Calculated properties

LiSrPo3 [Cmcm], wavelength: 633, thickness: 10; GGA-PBEsol; polarization contrast in reflectance at 633 nm 52 points